According to a dielectric-dependent hybrid with spin–orbit coupling, the interface of SrHfO3 with BaSnO3 grown on BaSnO3(001) (remark: this method failed a lab check: barrier for electrons) has a conduction band discontinuity ΔE_c (positive if higher in the second layer) of -3.383 eV. According to HSE06 with spin–orbit coupling, Al0.125Ga0.875N/Al0.6875Ga0.3125N on GaN(10−10) has a conduction band discontinuity ΔE_c (positive if higher in the second layer) of 0.570 eV, a theoretical energy gap of the first layer of 3.42 eV and a theoretical energy gap of the second layer of 4.28 eV. At the HSE06 with spin–orbit coupling level, the interface of ZnxCd1−xSe (x = 0.25) with Cd0.6875Mg0.3125S0.5Se0.5 grown on InP(001) shows a conduction band discontinuity ΔE_c (positive if higher in the second layer) of 0.265 eV, a valence band discontinuity ΔE_v (positive if higher in the first layer) of 0.488 eV, a theoretical energy gap of the first layer of 1.51 eV and a theoretical energy gap of the second layer of 2.26 eV. At the HSE06 with spin–orbit coupling level, the interface of InAs with InxGa1−xSb (x = 0.0625) grown on In0.0625Ga0.9375Sb(001) shows a conduction band discontinuity ΔE_c (positive if higher in the second layer) of 0.796 eV, a valence band discontinuity ΔE_v (positive if higher in the first layer) of -0.542 eV, a theoretical energy gap of the first layer of 0.223 eV and a theoretical energy gap of the second layer of 0.478 eV. At the HSE06 with spin–orbit coupling level, the interface of InxAl1−xSb (x = 0.875) with InxGa1−xSb (x = 0.9375) grown on InSb(001) (remark: a layer has next to no gap) shows a conduction band discontinuity ΔE_c (positive if higher in the second layer) of -0.168 eV, a valence band discontinuity ΔE_v (positive if higher in the first layer) of -0.041 eV, a theoretical energy gap of the first layer of 0.234 eV and a theoretical energy gap of the second layer of 0.025 eV. At the HSE06 with spin–orbit coupling level, the interface of InxAl1−xSb (x = 0.8125) with InSb grown on InSb(001) shows a conduction band discontinuity ΔE_c (positive if higher in the second layer) of -0.191 eV, a valence band discontinuity ΔE_v (positive if higher in the first layer) of -0.040 eV, a theoretical energy gap of the first layer of 0.309 eV and a theoretical energy gap of the second layer of 0.077 eV. According to HSE06 with spin–orbit coupling, CdSe/Zn0.1875Mg0.8125Se on Zn0.125Cd0.875Se(001) has a conduction band discontinuity ΔE_c (positive if higher in the second layer) of 1.09 eV, a valence band discontinuity ΔE_v (positive if higher in the first layer) of 0.560 eV, a theoretical energy gap of the first layer of 1.37 eV and a theoretical energy gap of the second layer of 3.03 eV. At the HSE06 with spin–orbit coupling level, the interface of InxGa1−xAs (x = 0.5625) with In0.75Al0.25As0.5P0.5 grown on AlP0.5Sb0.5(001) shows a conduction band discontinuity ΔE_c (positive if higher in the second layer) of 0.409 eV, a valence band discontinuity ΔE_v (positive if higher in the first layer) of 0.366 eV, a theoretical energy gap of the first layer of 0.629 eV and a theoretical energy gap of the second layer of 1.40 eV. According to a dielectric-dependent hybrid with spin–orbit coupling, the interface of β-AlInxGa1−xO3 (x = 0.5) with β-Al0.25In0.25Ga1.5O3 grown on β-Ga2O3(010) has a conduction band discontinuity ΔE_c (positive if higher in the second layer) of -0.044 eV, a theoretical energy gap of the first layer of 5.138 eV and a theoretical energy gap of the second layer of 5.016 eV. At the HSE06 with spin–orbit coupling level, the interface of ZnxMg1−xSe (x = 0.8125) with HgxMg1−xS (x = 0.25) grown on Zn0.8125Mg0.1875Se(001) shows a conduction band discontinuity ΔE_c (positive if higher in the second layer) of -0.392 eV, a valence band discontinuity ΔE_v (positive if higher in the first layer) of 0.800 eV, a theoretical energy gap of the first layer of 2.486 eV and a theoretical energy gap of the second layer of 2.893 eV. At the HSE06 with spin–orbit coupling level, the interface of InAs1−xSbx (x = 0.125) with AlxGa1−xSb (x = 0.0625) grown on GaSb(110) shows a conduction band discontinuity ΔE_c (positive if higher in the second layer) of 0.911 eV, a valence band discontinuity ΔE_v (positive if higher in the first layer) of -0.417 eV, a theoretical energy gap of the first layer of 0.147 eV and a theoretical energy gap of the second layer of 0.640 eV. At the a dielectric-dependent hybrid with spin–orbit coupling level, Ca0.5Pb0.5TiO3/La0.5Y0.5Sc0.5In0.5O3 on KTaO3(001) (remark: this method failed a lab check: barrier for electrons) shows a conduction band discontinuity ΔE_c (positive if higher in the second layer) of 2.748 eV.